According to r2SCAN meta-GGA, Co4NiS8 [F-43m, No. 216] (remark: The state that began with all its spins parallel has lost its moments, and lies 3.7 meV per spin above this order in r2SCAN, which is far less than parallel spins do in the model. So its spins don't follow the model, and none of these values can be relied on) has an antiferromagnetic-to-paramagnetic transition temperature of 48 K and an energy span of the magnon dispersion of 54 meV.

At the r2SCAN meta-GGA level, BaCu2(AsO4)2 [P21/c] shows an antiferromagnetic-to-paramagnetic transition temperature of 32 K, a mean-field ordering temperature of 56 K, a TCW of -45 K, an energy span of the magnon dispersion of 31 meV, a maximum magnon propagation speed of 16 km s⁻¹ and a slowest spin-wave velocity vsw of 4.2 km s⁻¹.

At the r2SCAN meta-GGA level, CuTi6Zn5 [Cmmm, No. 65] shows an antiferromagnetic-to-paramagnetic transition temperature of 278 K, a mean-field ordering temperature of 370 K, a TCW of -132 K, an energy span of the magnon dispersion of 426 meV and a maximum magnon propagation speed of 69 km s⁻¹.

At the r2SCAN meta-GGA level, Gd2O4SiTe [Pbcm, No. 57] shows an antiferromagnetic-to-paramagnetic transition temperature of 5.3 K, a mean-field ordering temperature of 8.7 K and a TCW of -9.5 K.

At the r2SCAN+rVV10 level, Br5ClFr2Nb [I4mm, No. 107] shows an antiferromagnetic-to-paramagnetic transition temperature of 5.8 K, a mean-field ordering temperature of 14 K, a TCW of -13 K, an energy span of the magnon dispersion of 7.5 meV and a maximum magnon propagation speed of 6.0 km s⁻¹.

According to r2SCAN+U, Mn(BF4)F [C2/c] has an antiferromagnetic-to-paramagnetic transition temperature of 8.9 K, a mean-field ordering temperature of 39 K, a TCW of -40 K, an energy span of the magnon dispersion of 4.1 meV, a maximum magnon propagation speed of 2.3 km s⁻¹ and a slowest spin-wave velocity vsw of 0.13 km s⁻¹.

At the r2SCAN meta-GGA level, BCrZr [P4/nmm, No. 129] (remark: With all its spins parallel, the crystal lies 0.13 meV per spin above this order in r2SCAN, which is far less than in the model. So its spins don't follow the model, and none of these values can be relied on) shows an antiferromagnetic-to-paramagnetic transition temperature of 31 K, a mean-field ordering temperature of 56 K and a TCW of -77 K.

At the r2SCAN+U level, AgAs3Cu4O12 [C2/c, No. 15] shows an antiferromagnetic-to-paramagnetic transition temperature of 41 K, a mean-field ordering temperature of 119 K, a TCW of -110 K, an energy span of the magnon dispersion of 85 meV, a maximum magnon propagation speed of 11 km s⁻¹ and a slowest spin-wave velocity vsw of 3.2 km s⁻¹.

At the r2SCAN+U level, Ba3Fe2O9Ti [P6_3mc, No. 186] shows an antiferromagnetic-to-paramagnetic transition temperature of 117 K, a mean-field ordering temperature of 263 K, a TCW of 226 K, an energy span of the magnon dispersion of 80 meV, a maximum magnon propagation speed of 1.6 km s⁻¹ and a slowest spin-wave velocity vsw of 0.81 km s⁻¹.

According to r2SCAN meta-GGA, AuF6Si [P-1, No. 2] has an antiferromagnetic-to-paramagnetic transition temperature of 1.9 K, a mean-field ordering temperature of 3.5 K, a TCW of -1.4 K, an energy span of the magnon dispersion of 2.4 meV, a maximum magnon propagation speed of 0.97 km s⁻¹ and a slowest spin-wave velocity vsw of 0.24 km s⁻¹.

According to r2SCAN+U+rVV10, Cl12Cs4Mn3Sn [Im-3m, No. 229] has an antiferromagnetic-to-paramagnetic transition temperature of 47 K, a mean-field ordering temperature of 73 K, a TCW of -70 K, an energy span of the magnon dispersion of 7.6 meV and a maximum magnon propagation speed of 3.5 km s⁻¹.

At the r2SCAN+U level, F5NiPdTl [Imma, No. 74] shows an antiferromagnetic-to-paramagnetic transition temperature of 17 K, a mean-field ordering temperature of 32 K, a TCW of -19 K, an energy span of the magnon dispersion of 10 meV, a maximum magnon propagation speed of 4.3 km s⁻¹ and a slowest spin-wave velocity vsw of 1.3 km s⁻¹.

At the r2SCAN+rVV10 level, GdI2S2Sc [Pmm2, No. 25] shows an antiferromagnetic-to-paramagnetic transition temperature of 1.2 K, a mean-field ordering temperature of 5.6 K, a TCW of -6.8 K, an energy span of the magnon dispersion of 0.42 meV and a maximum magnon propagation speed of 0.31 km s⁻¹.